Computed values

Calculations on TiRhZn (No. 15) with DFT (PBEsol) yield a unit cell volume (12 atoms) of 169.6 Å³ and a volume per atom of 14.14 Å³.

With DFT (PBEsol), we obtain for V$_5$MnFe$_4$ (No. 123) a unit cell volume of 114.2 Å³ and a number of formula units Z of 1.

Calculations on Hg4SeTe3 (I-42m) with Stillinger-Weber (force field) yield a unit cell volume (16 atoms) of 515.8 Å³.

With DFT (PBE), we obtain for Ca2Mn2N (P4/mmm) a unit cell volume of 95.82 Å³ and a number of atoms in the cell of 5.

Calculations on ScTaGa$_2$ (No. 47) with MACE-MPA-0 (machine-learned potential) yield a unit cell volume (4 atoms) of 69.01 Å³.

Calculations on Rb2LiRhBr6 (P-3m1) with SevenNet-l3i5+D3(BJ) (machine-learned potential) yield a unit cell volume of 288.7 Å³ and a number of formula units Z of 1.

Calculations on Y$_2$RuZnC (No. 123) with DFT (r2SCAN) yield a unit cell volume of 94.85 Å³ and a number of atoms in the cell of 5.

With r²SCAN+rVV10, we obtain for SnAs (C2/m) a unit cell volume of 670.3 Å³, a number of atoms in the cell of 24 and a volume per atom of 27.93 Å³.

With DFT (r2SCAN), we obtain for HfSi2GeO8 (P-1) a unit cell volume (12 atoms) of 110.8 Å³ and a volume per atom of 9.237 Å³.

With DFT (r2SCAN), we obtain for Zr$_2$TcRu (No. 225) a unit cell volume (Z = 4) of 278.7 Å³.

With hybrid DFT (HSE06), we obtain for In2Si2O7 (C2/m) a unit cell volume (22 atoms) of 264.1 Å³.

With r²SCAN+rVV10, we obtain for Y$_2$GeTe$_4$ (No. 74) a unit cell volume of 898.8 Å³ and a number of atoms in the cell of 28.